DFT results

compound  symmetry  method  remark  result
monoclinic W₂InCuO₈  C2/c  r2SCAN  -  enthalpy of formation -2.00 eV atom⁻¹
interface between NiSi and c-BN (110)  -  r2SCAN  -  interfacial energy per unit area (γ_int) 3.95 J m-2
hexagonal AgLi₄Lu  P6/mmm  HSE06  -  electronic density of states near the Fermi level (within about 0.4 eV) 0.472 states/eV per atom
amorphous Si56Mg39Ti5 oxide  -  r2SCAN+rVV10  a learned potential made the glass  harmonic heat capacity at 100 K 0.271 kJ/(kg K); harmonic heat capacity at 150 K 0.441 kJ/(kg K); harmonic heat capacity at 200 K 0.581 kJ/(kg K); harmonic heat capacity at 250 K 0.693 kJ/(kg K); harmonic heat capacity at room temperature 0.783 kJ/(kg K); harmonic heat capacity at 400 K 0.913 kJ/(kg K)